## tetragonal thallium indium diselenide [I4/mcm]
DFT (r2SCAN) results
ε_elec from r2SCAN: 8.43

## monoclinic Ca₅Si₂N₆ [C2/c]
DFT (r2SCAN) results
ε_elec from r2SCAN: 4.81

## tetragonal HgCd₂Te₂Se [I-4m2]
DFT (r2SCAN) results
ε_elec from r2SCAN: 9.32

## 2H-MoTe2 [P63/mmc]
DFT (r2SCAN) results
ε_elec from r2SCAN: 15.28
experimental value: electronic permittivity 8.4 (2H, along c, from reflectance at 1.6 um, at liquid-nitrogen temperature)

## monoclinic Cs₃KRe₂N₆ [Cm]
DFT (r2SCAN) results
ε_elec from r2SCAN: 4.24

## Ga19P7Se13 [Cm]
DFT (r2SCAN) results
ε_elec from r2SCAN: 7.94

## tetragonal Ag₂MgSnSe₄ [I-42m]
DFT (r2SCAN) results
ε_elec from r2SCAN: 7.58

## orthorhombic HgCdSeS [I2₁2₁2₁]
DFT (r2SCAN) results
ε_elec from r2SCAN: 8.53

## Ca2Nb2O7 [Cc]
DFT (r2SCAN) results
ε_elec from r2SCAN: 4.90

## triclinic KSrBiTeO₆ [P-1]
DFT (r2SCAN) results
ε_elec from r2SCAN: 4.66

## MgCdZn2Te4 [Pm]
DFT (r2SCAN) results
ε_elec from r2SCAN: 6.86

## trigonal Al₃B₇O₁₂N₂ [P3m1]
DFT (r2SCAN) results
ε_elec from r2SCAN: 2.99